crystal	symmetry	case	functional	relative change in the (10$\bar{1}$0) interplanar spacing [%]
ReB2	R-3m	-1.6% biaxial strain in the (10-10) plane	r2SCAN meta-GGA	1.014